Computed values

tetragonal Bi4 Ca1 Pd15 (space group No. 123) was studied in r²SCAN, where its formation energy relative to the convex hull equals 18 meV/atom, its atomization energy per atom equals 3.93 eV atom⁻¹, its total DOS at the Fermi energy equals 0.43 per eV per atom, its band-structure Sommerfeld coefficient γ_band equals 20.4 mJ/(mol K²), its D_calc equals 11.94 g/cm3 and its formation enthalpy with spin-orbit coupling equals -0.247 eV atom⁻¹.
Within r2SCAN+U, harmonic, at constant volume, rhombohedral Cu1 Nb1 O3 (space group No. 161) is found to have a vibrational heat capacity Cv at 298 K from r2SCAN+U harmonic phonons of 100.5 J/(mol K).
Within a learned potential, harmonic, at constant volume, without any electrons' part, on a structure that the potential relaxed and DFT didn't, orthorhombic As2 Ca2 Zn1 (space group No. 36) (element: Zn) is found to have a harmonic phonon heat capacity at 298 K calculated with a machine-learned potential of 118.0 J/(mol K).
Within PBEsol+DMFT, the (100) surface of Ni3Cu (space group Imm2) (4.9 Å film) is found to have a Sommerfeld constant of 104.88 mJ/(mol K²).
Mg3Al11 (space group Immm) was studied in r²SCAN, where its formation energy relative to the convex hull equals 80 meV/atom, its atomization energy per atom equals 3.12 eV atom⁻¹, its total DOS at the Fermi energy equals 0.39 per eV per atom, its band-structure Sommerfeld coefficient γ_band equals 12.9 mJ/(mol K²) and its D_calc equals 2.40 g/cm3.
Within r²SCAN, tetragonal Al1 Mn3 V2 (space group No. 123) is found to have a formation energy relative to the convex hull of 28 meV/atom, an atomization energy per atom of 4.06 eV atom⁻¹, a total DOS at the Fermi energy of 0.43 per eV per atom, a band-structure Sommerfeld coefficient γ_band of 6.06 mJ/(mol K²) and a D_calc of 5.89 g/cm3.
orthorhombic Sn1 Y6 Zn2 (space group No. 71) was studied in r²SCAN, where its formation energy relative to the convex hull equals 57 meV/atom, its atomization energy per atom equals 3.82 eV atom⁻¹, its total DOS at the Fermi energy equals 0.65 per eV per atom, its band-structure Sommerfeld coefficient γ_band equals 13.77 mJ/(mol K²), its D_calc equals 5.23 g/cm3 and its formation enthalpy with spin-orbit coupling equals -0.383 eV atom⁻¹.
orthorhombic As1 Ca2 Rh2 (space group No. 43) was studied in r²SCAN, where its formation energy relative to the convex hull equals 42 meV/atom, its atomization energy per atom equals 4.41 eV atom⁻¹, its total DOS at the Fermi energy equals 0.32 per eV per atom, its band-structure Sommerfeld coefficient γ_band equals 3.70 mJ/(mol K²) and its D_calc equals 5.77 g/cm3.
tetragonal Ca1 Co1 P2 Rh1 (space group No. 119) (at 8 GPa) was studied in PBEsol+DMFT, where its Sommerfeld constant equals 9.450 mJ/(mol K²).
Within r2SCAN+rVV10, monoclinic Ag2 Ba8 Ir1 (space group No. 12) is found to have a formation energy relative to the convex hull of 52 meV/atom, an atomization energy per atom of 3.02 eV atom⁻¹, a total DOS at the Fermi energy of 0.66 per eV per atom, a band-structure Sommerfeld coefficient γ_band of 17.2 mJ/(mol K²), a D_calc of 4.56 g/cm3 and a formation enthalpy with spin-orbit coupling of -0.126 eV atom⁻¹.
FePtAl (space group Cmcm) was studied in r²SCAN, where its formation energy relative to the convex hull equals 84 meV/atom, its atomization energy per atom equals 5.30 eV atom⁻¹, its total DOS at the Fermi energy equals 0.37 per eV per atom, its band-structure Sommerfeld coefficient γ_band equals 2.64 mJ/(mol K²), its D_calc equals 11.27 g/cm3 and its formation enthalpy with spin-orbit coupling equals -0.640 eV atom⁻¹.
Within r2SCAN+rVV10, tetragonal As1 La5 Se4 (space group No. 139) is found to have a formation energy relative to the convex hull of 6 meV/atom, an atomization energy per atom of 5.71 eV atom⁻¹, a total DOS at the Fermi energy of 0.53 per eV per atom, a band-structure Sommerfeld coefficient γ_band of 12.6 mJ/(mol K²) and a D_calc of 6.36 g/cm3.